Simulation summary

With DFT (r2SCAN), we obtain for AuPd2NaSi2 (130) [#74] an E_vac − EF of 4.3 eV.